Computed values

As measured, K2MnF4 (I4/mmm) has a size of the birefringence of 0.0042 (at 632.8 nm, 300 K).
Task: estimate the r²SCAN+U shifted to the HSE06 gap result for layered perovskite potassium tetrafluoromanganate(II).
Answer: n(0) 1.43, electronic dielectric constant 2.06, RI at 589 nm 1.44, long-wavelength refractive-index anisotropy 0.002, birefringence value (Δn) at λ = 589 nm 0.003 and Abbe number Vd 79

Task: estimate the r²SCAN shifted to the HSE06 gap result for K3TiO3(NH2) (space group P-1).
Answer: n(0) 1.69, electronic dielectric constant 2.85, RI at 589 nm 1.71, long-wavelength refractive-index anisotropy 0.066, birefringence value (Δn) at λ = 589 nm 0.071 and Abbe number Vd 37

Q: What does r²SCAN shifted to the HSE06 gap give for Bi1 Cu6 O8 (space group Fm3̄m, no. 225)?
A: The n(0) is 2.90, the electronic dielectric constant is 8.39, the RI at 589 nm is 2.58, the direct absorption edge (α = 1 μm⁻¹) is 1.28 eV, the computed absorption threshold measured from the band-gap energy is 0.65 eV and the direct absorption edge (α = 10 μm⁻¹) is 1.33 eV.

Task: estimate the r²SCAN+U shifted to the HSE06 gap result for WO(PO4) (space group C2/c).
Answer: n(0) 2.09, electronic dielectric constant 4.36, RI at 589 nm 2.12, long-wavelength refractive-index anisotropy 0.362, birefringence value (Δn) at λ = 589 nm 0.248 and direct absorption edge (α = 1 μm⁻¹) 1.32 eV

Q: What does r²SCAN shifted to the HSE06 gap give for K2Pd(CO3)2 (space group C2/m)?
A: The n(0) is 1.70, the electronic dielectric constant is 2.88, the RI at 589 nm is 1.73, the long-wavelength refractive-index anisotropy is 0.210, the birefringence value (Δn) at λ = 589 nm is 0.237 and the Abbe number Vd is 27.

Task: estimate the r²SCAN+rVV10 shifted to the HSE06 gap result for Fe1 Rb1 Se2 (space group C2/c, no. 15).
Answer: n(0) 2.36, electronic dielectric constant 5.59, RI at 589 nm 2.73, long-wavelength refractive-index anisotropy 0.256, birefringence value (Δn) at λ = 589 nm 0.422 and direct absorption edge (α = 1 μm⁻¹) 2.31 eV

Q: What does r²SCAN shifted to the HSE06 gap give for Ag1 Cr1 Se4 Zr1 (space group Imma, no. 74)?
A: The n(0) is 3.25, the electronic dielectric constant is 10.6, the RI at 589 nm is 3.60, the long-wavelength refractive-index anisotropy is 0.085, the birefringence value (Δn) at λ = 589 nm is 0.446 and the direct absorption edge (α = 1 μm⁻¹) is 1.06 eV.

Experimentally, Tl2Fe(SO4)2·6H2O (P21/c) has a refractive index of 1.6093 (at 589 nm, middle principal value) and a size of the birefringence of 0.0233 (monoclinic Tutton's salt, single crystal, at 589 nm).
Q: What does r²SCAN+U shifted to the HSE06 gap give for Tl2Fe(SO4)2·6H2O (space group P21/c)?
A: The n(0) is 1.65, the electronic dielectric constant is 2.74, the RI at 589 nm is 1.68, the long-wavelength refractive-index anisotropy is 0.014, the birefringence value (Δn) at λ = 589 nm is 0.015 and the Abbe number Vd is 43.

Q: What does r²SCAN+rVV10 shifted to the HSE06 gap give for Cl1 H2 K3 (space group P3̄m1, no. 164)?
A: The n(0) is 1.57, the electronic dielectric constant is 2.47, the RI at 589 nm is 1.60, the long-wavelength refractive-index anisotropy is 0.002, the birefringence value (Δn) at λ = 589 nm is 0.001 and the Abbe number Vd is 25.

Task: estimate the r²SCAN+U shifted to the HSE06 gap result for clinopyroxene cobalt metagermanate.
Answer: n(0) 1.92, electronic dielectric constant 3.67, RI at 589 nm 1.96, long-wavelength refractive-index anisotropy 0.043, birefringence value (Δn) at λ = 589 nm 0.045 and Abbe number Vd 31

Task: estimate the r²SCAN+rVV10 shifted to the HSE06 gap result for C₁₉H₁₅NOS₂ (space group P2₁, no. 4).
Answer: n(0) 1.84, electronic dielectric constant 3.37, RI at 589 nm 1.89, long-wavelength refractive-index anisotropy 0.172, birefringence value (Δn) at λ = 589 nm 0.189 and Abbe number Vd 22

In experiments on BaCrO4 (hashemite, Pnma), the refractive index is 1.96 (at 589 nm, orthorhombic).
Task: estimate the r²SCAN shifted to the HSE06 gap result for barium chromate (space group I4₁/a, no. 88).
Answer: n(0) 2.03, electronic dielectric constant 4.14, RI at 589 nm 2.11, long-wavelength refractive-index anisotropy 0.033, birefringence value (Δn) at λ = 589 nm 0.037 and Abbe number Vd 19